According to r2SCAN+U, As1 Ga1 O4 (space group Cmcm) (treated as non-magnetic) has a computed Eg^dir of 2.91 eV. At the LDA level, Ca4Se3O (space group Pm-3m) shows a computed band-gap energy of 1.8 eV. At the r2SCAN level, Ca2 Cd5 Mg4 (space group Ibam) shows a volume per atom of 24 Å3/atom. At the PBEsol against the same mixture level, Ba2 Ni1 O6 Ta1 (space group R-3m) (compare: mixture) shows a PBEsol energy relative to the mixture of competing phases of 36 meV atom⁻¹.